Formula & Symmetry & Functional & Average E_des for full H₂ desorption at the RPA level [eV per molecule] \\
\hline
Mg2FeH6 & Fm-3m & the RPA on a reaction (on r2SCAN's orbitals) & 0.85 \\